{"formula": "C₈H₁₆N₂S₄", "sg": "P2₁/c, #14", "xc": "r2SCAN+rVV10", "ΔE(VB1–VB2) [eV]": 0.00}
{"formula": "(C₆H₁₈N₂)Cl₂", "sg": "P1̄, #2", "xc": "r2SCAN+rVV10", "ΔE(VB1–VB2) [eV]": 0.00}
{"formula": "C₅H₅O₄Cl", "sg": "P1̄, #2", "xc": "r2SCAN+rVV10", "ΔE(VB1–VB2) [eV]": 0.22}
{"formula": "M-type LuTaO₄", "xc": "r²SCAN", "ΔE(VB1–VB2) [eV]": 0.17}
{"formula": "BaZn2Ti2O7", "sg": "Imm2", "xc": "r²SCAN", "ΔE(VB1–VB2) [eV]": 0.50}
{"formula": "cubic N₂O₄", "xc": "r2SCAN+rVV10", "ΔE(VB1–VB2) [eV]": 0.00}
{"formula": "BaO₂", "sg": "P2₁/c, #14", "xc": "r²SCAN", "ΔE(VB1–VB2) [eV]": 0.00}
{"formula": "Rb2CuMgCl5", "sg": "Cmc21", "xc": "r2SCAN+rVV10", "ΔE(VB1–VB2) [eV]": 0.00}
{"formula": "(NH₄)₂Nd₂(CO₃)(C₂O₄)₃·2H₂O", "sg": "P1̄, #2", "xc": "r2SCAN+rVV10", "ΔE(VB1–VB2) [eV]": 0.18}
{"formula": "C12H8CdN2O4S", "sg": "P-421m", "xc": "r2SCAN+rVV10", "ΔE(VB1–VB2) [eV]": 0.00}
{"formula": "CsKMgCl₄", "sg": "P2₁/m, #11", "xc": "r2SCAN+rVV10", "ΔE(VB1–VB2) [eV]": 0.00}
{"formula": "β-Cd(OH)₂", "xc": "r2SCAN+rVV10", "ΔE(VB1–VB2) [eV]": 0.00}
{"formula": "Lu(CO₃)(OH)", "sg": "P2₁2₁2₁, #19", "xc": "r²SCAN", "ΔE(VB1–VB2) [eV]": 0.00}
{"formula": "K₂CaMgH₆", "sg": "Fm3̄m, #225", "xc": "r²SCAN", "ΔE(VB1–VB2) [eV]": 0.00}
{"formula": "TlGeSbO6", "sg": "P-31c", "xc": "r²SCAN", "ΔE(VB1–VB2) [eV]": 0.00}
{"formula": "RbTlCr₂O₈", "sg": "P3̄, #147", "xc": "r²SCAN", "ΔE(VB1–VB2) [eV]": 0.00}